| compound | symmetry | method | result |
|---|---|---|---|
| BaCrSe₂F | P2₁/m | r²SCAN | avg. spin mag. moment per Cr (own + induced) 3 μ_B |
| Sc2CoSi2 | Pbam | r²SCAN | avg. spin mag. moment per Co (own + induced) 0.45 μ_B |